First-principles data

1. MgTiRhIr [F-43m, #216]: r²SCAN E_above_hull 0.0 meV per atom, cohesive energy 5.59 eV atom⁻¹, DOS at EF 0.07 per eV per atom, Sommerfeld parameter γ from the bare DOS at EF 0.68 mJ/(mol K²), density ρ 10.5 g/cm3, ΔHf (incl. SOC) -0.840 eV atom⁻¹
2. Cs6PdSb2 [R-3m, #166]: r2SCAN+rVV10 E_above_hull 55 meV per atom, cohesive energy 2.09 eV atom⁻¹, DOS at EF 0.03 per eV per atom, Sommerfeld parameter γ from the bare DOS at EF 0.72 mJ/(mol K²), density ρ 4.79 g/cm3, ΔHf (incl. SOC) -0.460 eV atom⁻¹
3. Ta6VW [I4/mmm, #139]: r²SCAN E_above_hull 37 meV per atom, cohesive energy 7.58 eV atom⁻¹, DOS at EF 0.89 per eV per atom, Sommerfeld parameter γ from the bare DOS at EF 16.80 mJ/(mol K²), density ρ 15.83 g/cm3, ΔHf (incl. SOC) -0.032 eV atom⁻¹
4. Ca2CuGe2Si [Fmmm, #69]: r²SCAN E_above_hull 3 meV per atom, cohesive energy 4.00 eV atom⁻¹, DOS at EF 0.16 per eV per atom, Sommerfeld parameter γ from the bare DOS at EF 2.28 mJ/(mol K²), density ρ 4.18 g/cm3
5. MgZn10Ga2 [Fmmm, #69]: r²SCAN E_above_hull 90 meV per atom, cohesive energy 1.65 eV atom⁻¹, DOS at EF 0.25 per eV per atom, Sommerfeld parameter γ from the bare DOS at EF 7.7 mJ/(mol K²), density ρ 6.70 g/cm3
6. Fe3Ga [Immm, #71]: r²SCAN E_above_hull 25 meV per atom, cohesive energy 4.31 eV atom⁻¹, DOS at EF 0.48 per eV per atom, Sommerfeld parameter γ from the bare DOS at EF 4.48 mJ/(mol K²), density ρ 8.05 g/cm3
7. Sc6AlBi2 [P-62m, #189]: r²SCAN E_above_hull 16 meV per atom, cohesive energy 4.14 eV atom⁻¹, DOS at EF 0.69 per eV per atom, Sommerfeld parameter γ from the bare DOS at EF 14.67 mJ/(mol K²), density ρ 5.45 g/cm3, ΔHf (incl. SOC) -0.529 eV atom⁻¹
8. Cr2RuRh9 [P4/mmm, #123]: r²SCAN E_above_hull 14 meV per atom, cohesive energy 5.28 eV atom⁻¹, DOS at EF 0.93 per eV per atom, Sommerfeld parameter γ from the bare DOS at EF 26.3 mJ/(mol K²), density ρ 11.5 g/cm3